DFT results

Formula; Space group; System; Theory; Remark; Result
Zr2CrZn; P4/mmm; -; r²SCAN; -; "ε_1 at 633 nm 2.5; imaginary dielectric function ε_2(633 nm) 23"
tetragonal NbZrHf2O; P4/mmm; -; r²SCAN; -; "plasma energy ħω_p 4.63 eV; root-mean-square Fermi velocity 5.32 ×10⁵ m/s; ρ_0 × λ 12.7 ×10⁻¹⁶ Ω m²; minimum plasma energy ħω_p 4.55 eV; ω_p,max 4.67 eV; ρ × λ (best axis) 12.6 ×10⁻¹⁶ Ω m²"
gallium nitride; -; substitutional W on the Ga site; r2SCAN with HSE06 band edges; further charges may be stable; "zero-phonon line (ZPL) for electron capture at q = +3 1.70 eV; Franck–Condon shift for electron capture at charge +3 0.50 eV; average phonon energy for electron capture in charge state +3 86 meV; lower limit on the Huang–Rhys factor for electron capture by a center of charge +3 5.9; classical electron capture barrier for charge state +3 0.71 eV; emission maximum assuming radiative electron capture by a center of charge +3 1.20 eV"
KNdS2(10-14) [R-3m] deposited on Si(100) [Fd-3m]; -; -; r2SCAN+rVV10 with HSE06 band edges; 4f levels left out; "valence-band offset (KNdS2 minus Si) -1.85 eV; conduction-band offset (KNdS2 minus Si) 0.103 eV"
antimonene monolayer supported on Cu(111); -; -; r2SCAN+rVV10 with HSE06 band edges; this method failed a lab check: a barrier's change between two contacts, against spectra; "electron barrier height 0.668 eV; hole barrier height 0.801 eV"
Y3ZnN; Pm-3m; (110) surface, ending in half a plane of Y over YZnN; r²SCAN; -; γ_surf 1.24 J/m2
rhombohedral Be3YAs3; R-3; -; r²SCAN; -; "E_hull 0.0 meV atom⁻¹; E_coh per atom 4.10 eV/atom; density ρ 4.51 g/cm³"
tetragonal Mn3NiAc4O12; P4/mnc; -; r2SCAN+U; -; average volume per atom 12.4 Å3/atom